First-principles data

compound, space group, method, result
Li4IrH5, I4/m, r2SCAN meta-GGA, ρ_calc 4.62 g/cm³; formation energy ΔEcp relative to the most competing phases 53 meV per atom; cohesive energy per atom 2.94 eV per atom; density of states at the Fermi energy 0.13 per eV per atom
Sn₄CrMg, I4/mcm, r2SCAN meta-GGA, average Bader charge of Mg 1.55 e; average Bader charge of Cr 0.26 e; average Bader charge of Sn -0.45 e